Calculated properties

Formula, Symmetry, Method, Result
Ag6InGa2, #2, DFT (r2SCAN), plasma frequency 5.92 eV; rms Fermi velocity 10.3 ×10⁵ m/s; resistivity times mean free path 15.4 ×10⁻¹⁶ Ω m²; lowest plasma frequency 5.24 eV; highest plasma frequency 6.83 eV; resistivity times mean free path along best axis 11.9 ×10⁻¹⁶ Ω m²
La2HfZrPt2, Ibam, DFT (r2SCAN), plasma frequency 4.05 eV; rms Fermi velocity 4.63 ×10⁵ m/s; resistivity times mean free path 14.4 ×10⁻¹⁶ Ω m²; lowest plasma frequency 3.85 eV; highest plasma frequency 4.40 eV; resistivity times mean free path along best axis 12.5 ×10⁻¹⁶ Ω m²
MnFe, #51, DFT (r2SCAN), plasma frequency 2.17 eV; rms Fermi velocity 2.10 ×10⁵ m/s; resistivity times mean free path 25.7 ×10⁻¹⁶ Ω m²; lowest plasma frequency 1.76 eV; highest plasma frequency 2.41 eV; resistivity times mean free path along best axis 21.5 ×10⁻¹⁶ Ω m²
Zr6Al2P, #189, DFT (r2SCAN), plasma frequency 2.91 eV; rms Fermi velocity 2.91 ×10⁵ m/s; resistivity times mean free path 18.3 ×10⁻¹⁶ Ω m²; lowest plasma frequency 2.02 eV; highest plasma frequency 4.14 eV; resistivity times mean free path along best axis 9.83 ×10⁻¹⁶ Ω m²
ScHf2TiP4, #10, DFT (r2SCAN), plasma frequency 3.52 eV; rms Fermi velocity 4.89 ×10⁵ m/s; resistivity times mean free path 21.4 ×10⁻¹⁶ Ω m²; lowest plasma frequency 2.66 eV; highest plasma frequency 3.99 eV; resistivity times mean free path along best axis 17.0 ×10⁻¹⁶ Ω m²
Cu5Si2, #63, DFT (r2SCAN), plasma frequency 7.45 eV; rms Fermi velocity 9.07 ×10⁵ m/s; resistivity times mean free path 8.37 ×10⁻¹⁶ Ω m²; lowest plasma frequency 5.77 eV; highest plasma frequency 8.35 eV; resistivity times mean free path along best axis 6.67 ×10⁻¹⁶ Ω m²
SrCuAuSi2, #119, DFT (r2SCAN), plasma frequency 5.56 eV; rms Fermi velocity 8.62 ×10⁵ m/s; resistivity times mean free path 13.9 ×10⁻¹⁶ Ω m²; lowest plasma frequency 5.26 eV; highest plasma frequency 6.11 eV; resistivity times mean free path along best axis 11.6 ×10⁻¹⁶ Ω m²
Sc6ZnP2Se3, C2/m, DFT (r2SCAN), plasma frequency 2.37 eV; rms Fermi velocity 3.55 ×10⁵ m/s; resistivity times mean free path 33.2 ×10⁻¹⁶ Ω m²; lowest plasma frequency 2.00 eV; highest plasma frequency 2.61 eV; resistivity times mean free path along best axis 27.2 ×10⁻¹⁶ Ω m²
TiNbNi, Fmmm, DFT (r2SCAN), plasma frequency 2.99 eV; rms Fermi velocity 2.45 ×10⁵ m/s; resistivity times mean free path 14.6 ×10⁻¹⁶ Ω m²; lowest plasma frequency 2.65 eV; highest plasma frequency 3.28 eV; resistivity times mean free path along best axis 12.4 ×10⁻¹⁶ Ω m²
Ca5Ga4, #12, DFT (r2SCAN), plasma frequency 2.47 eV; rms Fermi velocity 3.29 ×10⁵ m/s; resistivity times mean free path 29.0 ×10⁻¹⁶ Ω m²; lowest plasma frequency 1.92 eV; highest plasma frequency 3.16 eV; resistivity times mean free path along best axis 18.3 ×10⁻¹⁶ Ω m²
YMgPd4, F-43m, DFT (r2SCAN), plasma frequency 4.23 eV; rms Fermi velocity 5.51 ×10⁵ m/s; resistivity times mean free path 15.8 ×10⁻¹⁶ Ω m²
CrFe2AlB4, #47, DFT (r2SCAN), plasma frequency 2.31 eV; rms Fermi velocity 2.40 ×10⁵ m/s; resistivity times mean free path 23.9 ×10⁻¹⁶ Ω m²; lowest plasma frequency 1.84 eV; highest plasma frequency 2.58 eV; resistivity times mean free path along best axis 18.8 ×10⁻¹⁶ Ω m²
ScZn12, #139, DFT (r2SCAN), plasma frequency 5.76 eV; rms Fermi velocity 10.1 ×10⁵ m/s; resistivity times mean free path 15.7 ×10⁻¹⁶ Ω m²; lowest plasma frequency 5.07 eV; highest plasma frequency 6.95 eV; resistivity times mean free path along best axis 11.0 ×10⁻¹⁶ Ω m²
ZrNiPdZn, #216, DFT (r2SCAN), plasma frequency 5.03 eV; rms Fermi velocity 4.88 ×10⁵ m/s; resistivity times mean free path 9.88 ×10⁻¹⁶ Ω m²
Sc2NiPt3Si4, #115, DFT (r2SCAN), plasma frequency 3.60 eV; rms Fermi velocity 4.06 ×10⁵ m/s; resistivity times mean free path 18.0 ×10⁻¹⁶ Ω m²; lowest plasma frequency 3.29 eV; highest plasma frequency 4.15 eV; resistivity times mean free path along best axis 14.4 ×10⁻¹⁶ Ω m²
LiNb8O10, #141, DFT (r2SCAN), plasma frequency 1.69 eV; rms Fermi velocity 1.81 ×10⁵ m/s; resistivity times mean free path 34.0 ×10⁻¹⁶ Ω m²; lowest plasma frequency 1.20 eV; highest plasma frequency 1.89 eV; resistivity times mean free path along best axis 27.8 ×10⁻¹⁶ Ω m²
SrZr2Se4, #63, r2SCAN+rVV10, plasma frequency 1.69 eV; rms Fermi velocity 2.76 ×10⁵ m/s; resistivity times mean free path 53.4 ×10⁻¹⁶ Ω m²; lowest plasma frequency 1.07 eV; highest plasma frequency 2.24 eV; resistivity times mean free path along best axis 36.7 ×10⁻¹⁶ Ω m²
Sc3ZnAl2, #123, DFT (r2SCAN), plasma frequency 3.39 eV; rms Fermi velocity 4.13 ×10⁵ m/s; resistivity times mean free path 19.2 ×10⁻¹⁶ Ω m²; lowest plasma frequency 2.80 eV; highest plasma frequency 3.65 eV; resistivity times mean free path along best axis 16.6 ×10⁻¹⁶ Ω m²
Y4BiAs2Se, #10, r2SCAN+rVV10, plasma frequency 3.60 eV; rms Fermi velocity 7.31 ×10⁵ m/s; resistivity times mean free path 27.9 ×10⁻¹⁶ Ω m²; lowest plasma frequency 3.47 eV; highest plasma frequency 3.68 eV; resistivity times mean free path along best axis 27.1 ×10⁻¹⁶ Ω m²
La3Rh4Ga4, #12, DFT (r2SCAN), plasma frequency 3.50 eV; rms Fermi velocity 3.77 ×10⁵ m/s; resistivity times mean free path 15.7 ×10⁻¹⁶ Ω m²; lowest plasma frequency 2.44 eV; highest plasma frequency 3.98 eV; resistivity times mean free path along best axis 12.4 ×10⁻¹⁶ Ω m²
Ag3SnI2F6, #12, DFT (r2SCAN), plasma frequency 1.36 eV; rms Fermi velocity 1.79 ×10⁵ m/s; resistivity times mean free path 52.7 ×10⁻¹⁶ Ω m²; lowest plasma frequency 0.94 eV; highest plasma frequency 1.66 eV; resistivity times mean free path along best axis 37.1 ×10⁻¹⁶ Ω m²
CaAuZn2Sn, #107, DFT (r2SCAN), plasma frequency 5.82 eV; rms Fermi velocity 8.54 ×10⁵ m/s; resistivity times mean free path 13.0 ×10⁻¹⁶ Ω m²; lowest plasma frequency 5.43 eV; highest plasma frequency 6.54 eV; resistivity times mean free path along best axis 12.0 ×10⁻¹⁶ Ω m²
BaLa4In5, #123, DFT (r2SCAN), plasma frequency 3.17 eV; rms Fermi velocity 4.75 ×10⁵ m/s; resistivity times mean free path 29.7 ×10⁻¹⁶ Ω m²; lowest plasma frequency 2.57 eV; highest plasma frequency 3.43 eV; resistivity times mean free path along best axis 23.5 ×10⁻¹⁶ Ω m²
Cu2Au3Al, #65, DFT (r2SCAN), plasma frequency 7.61 eV; rms Fermi velocity 11.0 ×10⁵ m/s; resistivity times mean free path 9.58 ×10⁻¹⁶ Ω m²; lowest plasma frequency 7.43 eV; highest plasma frequency 7.71 eV; resistivity times mean free path along best axis 9.16 ×10⁻¹⁶ Ω m²